{"formula": "barium metaniobate (BaNb2O6)", "sg": "#55", "case": "barium vacancy diffusion, ion charge: 2, path: the easiest", "xc": "r2SCAN on a learned potential's paths", "Em [eV]": 3.26}
{"formula": "zinc-blende ZnTe", "case": "interstitial aluminum diffusion, +1 charge state", "xc": "HSE06", "Em (3D) [eV]": 1.02}